Sc4TiN5 (I4/m) by PBEsol with the coupling to phonons => Sommerfeld coefficient γ 5.00 mJ/(mol K²)
Sn4SbTe3 (I4/mmm) by PBEsol with the coupling to phonons => Sommerfeld coefficient γ 14.47 mJ/(mol K²)